Computed values

Ni₅Fe₃ (Cmmm, orthorhombic)
functional: r²SCAN
volume-normalized absorption cross section of a small nanosphere in water (400–700 nm): 13 μm²/μm³
volume-normalized absorption cross section of a small nanosphere in water (700–1350 nm): 4.4 μm²/μm³

Rh₂MgSc₂ (P4/mbm, tetragonal)
functional: r²SCAN
volume-normalized absorption cross section of a small nanosphere in water (400–700 nm): 18 μm²/μm³
volume-normalized absorption cross section of a small nanosphere in water (700–1350 nm): 6.3 μm²/μm³

PdHf₂Ge₂ (C2/m, monoclinic)
functional: r²SCAN
volume-normalized absorption cross section of a small nanosphere in water (400–700 nm): 14 μm²/μm³
volume-normalized absorption cross section of a small nanosphere in water (700–1350 nm): 5.1 μm²/μm³

La4Bi2PS (Imma)
functional: r2SCAN+rVV10
volume-normalized absorption cross section of a small nanosphere in water (400–700 nm): 11 μm²/μm³
volume-normalized absorption cross section of a small nanosphere in water (700–1350 nm): 5.5 μm²/μm³

NbTa₁₀ (C2/m, monoclinic)
functional: r²SCAN
volume-normalized absorption cross section of a small nanosphere in water (400–700 nm): 19 μm²/μm³
volume-normalized absorption cross section of a small nanosphere in water (700–1350 nm): 3.6 μm²/μm³

Pd₂Sr₂Si (C2/c, monoclinic)
functional: r²SCAN
volume-normalized absorption cross section of a small nanosphere in water (400–700 nm): 28 μm²/μm³
volume-normalized absorption cross section of a small nanosphere in water (700–1350 nm): 5.2 μm²/μm³

Sr2Sc2Bi2P (I4/mmm)
functional: r2SCAN+rVV10
volume-normalized absorption cross section of a small nanosphere in water (400–700 nm): 12 μm²/μm³
volume-normalized absorption cross section of a small nanosphere in water (700–1350 nm): 5.1 μm²/μm³

CuNi₃ (P6̄m2, hexagonal)
functional: r²SCAN
volume-normalized absorption cross section of a small nanosphere in water (400–700 nm): 15 μm²/μm³
volume-normalized absorption cross section of a small nanosphere in water (700–1350 nm): 3.6 μm²/μm³

VNiRhZn (P4mm)
functional: r²SCAN
volume-normalized absorption cross section of a small nanosphere in water (400–700 nm): 10 μm²/μm³
volume-normalized absorption cross section of a small nanosphere in water (700–1350 nm): 4.2 μm²/μm³

CuNb₄Si (P4/mcc, tetragonal)
functional: r²SCAN
volume-normalized absorption cross section of a small nanosphere in water (400–700 nm): 12 μm²/μm³
volume-normalized absorption cross section of a small nanosphere in water (700–1350 nm): 4.1 μm²/μm³

NbVNi2 (P4/mmm)
functional: r²SCAN
volume-normalized absorption cross section of a small nanosphere in water (400–700 nm): 13 μm²/μm³
volume-normalized absorption cross section of a small nanosphere in water (700–1350 nm): 3.5 μm²/μm³

Zn₃RuZr₄ (P4/mmm, tetragonal)
functional: r²SCAN
volume-normalized absorption cross section of a small nanosphere in water (400–700 nm): 13 μm²/μm³
volume-normalized absorption cross section of a small nanosphere in water (700–1350 nm): 4.0 μm²/μm³

Sc6AgAu5 (Cmmm)
functional: r²SCAN
volume-normalized absorption cross section of a small nanosphere in water (400–700 nm): 26 μm²/μm³
volume-normalized absorption cross section of a small nanosphere in water (700–1350 nm): 9.2 μm²/μm³

CoCrV (P4/nmm, tetragonal)
functional: r²SCAN
volume-normalized absorption cross section of a small nanosphere in water (400–700 nm): 7.7 μm²/μm³
volume-normalized absorption cross section of a small nanosphere in water (700–1350 nm): 2.7 μm²/μm³

Co₇Zr₄Ge₆ (Im3̄m, cubic)
functional: r²SCAN
volume-normalized absorption cross section of a small nanosphere in water (400–700 nm): 11 μm²/μm³
volume-normalized absorption cross section of a small nanosphere in water (700–1350 nm): 3.1 μm²/μm³

Fe₂TiB₄ (Immm, orthorhombic)
functional: r²SCAN
volume-normalized absorption cross section of a small nanosphere in water (400–700 nm): 15 μm²/μm³
volume-normalized absorption cross section of a small nanosphere in water (700–1350 nm): 5.5 μm²/μm³